Task: estimate the MEAM (force field) result for Fe2CoNi in Pmmm (remark: doubtful: it relaxed to a cell whose proportions differ from the given one's by over 8%).
Answer: unit-cell volume (4 atoms) 45.93 Å³

Task: estimate the DFT-PBEsol result for Mg3Bi in Pm-3m.
Answer: unit-cell volume 94.98 Å³ and number of formula units Z 1